Simulation summary

Q: What does r2SCAN with HSE06 band edges give for the point defect Al<sub>Hf</sub> in orthorhombic MgHf<sub>2</sub>O<sub>5</sub> [No. 63] (remark: further charges may be stable)?
A: The PL band width W(300 K) for electron capture by the 0 state is 0.87 eV.

Q: What does HSE06 with spin–orbit coupling give for negative charge carriers (e⁻) in monoclinic Ca<sub>2</sub>WO<sub>5</sub> [No. 14]?
A: The Seebeck coefficient (1e+18 cm⁻³ doping, 300 K) is -684 uV/K, the Seebeck coefficient (1e+19 cm⁻³ doping, 300 K) is -486 uV/K, the Seebeck coefficient (1e+20 cm⁻³ doping, 300 K) is -297 uV/K and the Seebeck coefficient (1e+21 cm⁻³ doping, 300 K) is -132 uV/K.

Task: estimate the r2SCAN+rVV10 result for monoclinic Sn<sub>4</sub>PTe<sub>2</sub>Se [No. 10].
Answer: Sn 5s PDOS at E<sub>F</sub> (states/eV/Sn atom) 0.15, Sn 5p PDOS at E<sub>F</sub> (states/eV/Sn atom) 0.15, P 3p PDOS at E<sub>F</sub> (states/eV/P atom) 0.41, Te 5s PDOS at E<sub>F</sub> (states/eV/Te atom) 0.014, Te 5p PDOS at E<sub>F</sub> (states/eV/Te atom) 0.29 and Se 4p PDOS at E<sub>F</sub> (states/eV/Se atom) 0.19

Task: estimate the r2SCAN result for orthorhombic Ta<sub>2</sub>Os<sub>5</sub>Ga<sub>2</sub> [No. 63].
Answer: mean atomic volume 14.9 Å³/atom

Task: estimate the HSE06 result for triclinic C<sub>8</sub>H<sub>20</sub>S<sub>2</sub>Si<sub>2</sub> [No. 2].
Answer: theoretical smallest direct band-gap energy E<sub>g</sub>,dir 5.40 eV and theoretical fundamental gap including spin–orbit effects 5.33 eV

Task: estimate the r2SCAN result for tetragonal MgZr<sub>2</sub>Cu [No. 99].
Answer: ω<sub>p</sub> 3.80 eV, RMS Fermi velocity 4.88 ×10⁵ m/s, product of electrical resistivity ρ and carrier mean free path λ 18.1 ×10⁻¹⁶ Ω m², lowest free-carrier plasma energy 3.59 eV, ω<sub>p</sub>,max 3.90 eV and resistivity–mean free path product along the best axis 17.1 ×10⁻¹⁶ Ω m²

Task: estimate the r2SCAN+rVV10 result for Tl2Sm2NpS6 [C2/m].
Answer: m<sub>e</sub>* 4.20 m₀

Q: What does HSE06 give for trigonal ScGa<sub>4</sub>AlP<sub>6</sub> [No. 156]?
A: The lowest optical phonon frequency at Γ (imaginary shown as negative) is 29.97 cm-1.

Q: What does r2SCAN+rVV10 give for tetragonal GaGeSe<sub>4</sub> [No. 121]?
A: The shear modulus G is 14 GPa and the modulus of elasticity in tension is 35 GPa.

Task: estimate the r2SCAN+U result for triclinic LaMnF<sub>6</sub> [No. 2].
Answer: maximum local magnetic moment 3.25 Bohr magnetons, saturation magnetization 0.00 T and ferromagnetic stabilization energy relative to the lowest competing magnetic order -16 meV per magnetic atom

Q: What does DD-RSH-CAM give for the point defect V<sub>N</sub> in wurtzite-derived cadmium germanium nitride (4a (0.11, 0.16, 0.42))?
A: The E(3+/+) - E<sub>VBM</sub> is 1.04 eV, the E<sub>CBM</sub> - E(3+/+) is 1.49 eV, the E(+/0) - E<sub>VBM</sub> is 2.51 eV and the E<sub>CBM</sub> - E(+/0) is 0.02 eV.

Task: estimate the r2SCAN result for monoclinic Ca<sub>5</sub>NbN<sub>5</sub> [No. 8].
Answer: largest electro-optic tensor element r<sub>ij</sub> 7.35 pm/V, largest EO figure of merit n³r 113 pm/V and max. EO figure of merit n³r/ε<sub>r</sub> (ε<sub>r</sub> parallel to the field) 7.52 pm/V

Task: estimate the r2SCAN result for monoclinic Mo<sub>4</sub>RuB<sub>4</sub> [No. 12].
Answer: mean atomic volume 10.8 Å³/atom

Task: estimate the HISS result for the (100) surface of Mo4Cr3 [I4/mmm] (4.5 Å film).
Answer: theoretical band gap 0.00 eV

Q: What does r2SCAN+rVV10 with HSE06 band edges give for the rhombohedral copper indium oxide (01-12)/orthorhombic magnesium orthosilicate (100) interface?
A: The valence band step from Mg<sub>2</sub>SiO<sub>4</sub> to CuInO<sub>2</sub> is 1.84 eV and the conduction band step from Mg<sub>2</sub>SiO<sub>4</sub> to CuInO<sub>2</sub> is -3.26 eV.

Q: What does r2SCAN with spin–orbit coupling give for negative charge carriers (e⁻) in monoclinic Ge(SeO<sub>3</sub>)<sub>2</sub> [No. 14]?
A: The maximum S²σ/τ at 300 K is 4.5 ×10¹⁰ W/(m K² s), the maximum S²σ/τ at 600 K is 12 ×10¹⁰ W/(m K² s) and the maximum S²σ/τ at 900 K is 22 ×10¹⁰ W/(m K² s).